r2SCAN+U gives Fe2Li5Si2O9 [P-1, No. 2] an energy of formation of -2.37 eV/atom.

r2SCAN+rVV10 predicts that Y2SrK2Se5 [P2/m, No. 10] has an energy of formation of -2.08 eV/atom.

DFT-PBEsol gives CoRuSi2 [P4/mmm, No. 123] an energy of formation of -0.60 eV/atom.

HSEsol gives CdCsSb [P-6m2, No. 187] an energy of formation of -0.46 eV/atom.

DFT-r2SCAN predicts that Li2CaPH [P4/mmm] has an energy of formation of -0.78 eV/atom.

rev-vdW-DF2 gives K4H3(OH) [Fmm2] an energy of formation of -0.65 eV/atom.

DFT-r2SCAN predicts that IrSrBaK [P3m1, No. 156] has an energy of formation of -0.07 eV/atom.

DFT-r2SCAN predicts that WHfSi [F-43m, No. 216] has an energy of formation of 0.64 eV/atom.